Calculated properties

PbNbSn2O6 [#99], on the lattice of Sn2TiPbO6 by PBEsol+DMFT => linear specific heat coefficient γ 5.97 mJ/(mol K²)